DFT results

1. InPS₄ in I-4, #82, temperature: 600 K: DFT-r2SCAN 3rd-order/2nd-order force ratio in percent for thermal displacements with classical statistics 23, percentage contribution of four-phonon processes to the scattering of heat-carrying phonons 26, coherences' conductivity κC as a percentage of total lattice thermal conductivity 5
2. ZnK₄P₂ in R-3m, #166, temperature: 300 K: r2SCAN+rVV10 3rd-order/2nd-order force ratio in percent for thermal displacements with classical statistics 25, percentage contribution of four-phonon processes to the scattering of heat-carrying phonons 10, coherences' conductivity κC as a percentage of total lattice thermal conductivity 9
3. La₃O₃S in R-3, #148, temperature: 600 K: DFT-r2SCAN 3rd-order/2nd-order force ratio in percent for thermal displacements with classical statistics 22, percentage contribution of four-phonon processes to the scattering of heat-carrying phonons 6, coherences' conductivity κC as a percentage of total lattice thermal conductivity 8
4. Mn₉Zn₃O₁₆ in P-4m2, #115, temperature: 600 K: r2SCAN+U 3rd-order/2nd-order force ratio in percent for thermal displacements with classical statistics 23, percentage contribution of four-phonon processes to the scattering of heat-carrying phonons 11, coherences' conductivity κC as a percentage of total lattice thermal conductivity 11
5. CdAg₂SiSe₂S₂ in C2, #5, temperature: 300 K: DFT-r2SCAN 3rd-order/2nd-order force ratio in percent for thermal displacements with classical statistics 22, percentage contribution of four-phonon processes to the scattering of heat-carrying phonons 32, coherences' conductivity κC as a percentage of total lattice thermal conductivity 28
6. ZrGeSe3S in Cmc21, at 300 K: r2SCAN+rVV10 3rd-order/2nd-order force ratio in percent for thermal displacements with classical statistics 17, percentage contribution of four-phonon processes to the scattering of heat-carrying phonons 6, coherences' conductivity κC as a percentage of total lattice thermal conductivity 1
7. Na2MgSiO4 in Pna21, at 300 K: DFT-r2SCAN 3rd-order/2nd-order force ratio in percent for thermal displacements with classical statistics 16, percentage contribution of four-phonon processes to the scattering of heat-carrying phonons 36, coherences' conductivity κC as a percentage of total lattice thermal conductivity 47
8. Co3(BO3)2 in Pnnm, at 600 K: r2SCAN+U 3rd-order/2nd-order force ratio in percent for thermal displacements with classical statistics 20, percentage contribution of four-phonon processes to the scattering of heat-carrying phonons 10, coherences' conductivity κC as a percentage of total lattice thermal conductivity 17